DFT results

| formula | space group | system | theory | remark | result |
|---|---|---|---|---|---|
| N12 P6 S1 Zn4 | I$\bar{4}$3m | S vacancy defect | r²SCAN with HSE06 band edges | further charges may be stable | zero phonon line (hole capture at charge +1) 2.91 eV; relaxation energy (hole capture at charge +1) 1.50 eV; mean phonon energy (hole capture at charge +1) 31 meV; lower bound on the Huang Rhys factor (hole capture at charge +1) 48.3; classical barrier to nonradiative capture (hole capture at charge +1) 0.34 eV; emission peak if radiative (hole capture at charge +1) 1.42 eV |
| lithium metagermanate | Cmc2$_{1}$ | N-for-O substitution, crystallographic site 4a located at 0, 0.37, 0.86 | r²SCAN with HSE06 band edges | further charges may be stable | zero phonon line (electron capture at charge 0) 3.23 eV; mean phonon energy (electron capture at charge 0) 68 meV; emission peak if radiative (electron capture at charge 0) 1.99 eV |